RbAg2PS4 in No. 121 by r2SCAN+rVV10 => energy above hull 0.0 meV/atom, cohesive energy 3.47 eV/atom, density 4.20 g/cm³